Simulation summary

| Compound | Symmetry | Functional | Remark | Result |
|---|---|---|---|---|
| FeNi2Rh5 | No. 139 | r2SCAN meta-GGA | metallic, and in good metals electrons carry most of the heat | Pugh's ratio B/G 2.09; longitudinal sound velocity 5.93 km/s; shear sound velocity 3.21 km/s; average elastic wave velocity v_m 3.58 km/s; Debye temperature 454 K; minimum phonon thermal conductivity 1.2 W/(m·K) |
| MnNi9Si2 | No. 123 | r2SCAN meta-GGA | - | heat of formation -0.3 eV atom⁻¹ |
| MgNi3C | Pm-3m | r2SCAN meta-GGA | - | ρ 6.52 g cm⁻³; energy relative to competing phases 55 meV per atom; cohesive energy 4.75 eV atom⁻¹; electronic density of states at the Fermi level N(E_F) 0.96 per eV per atom |
| Y5Sc3Sb8 | No. 166 | HSE06 hybrid DFT | - | calculated E_g^SOC 0.00 eV |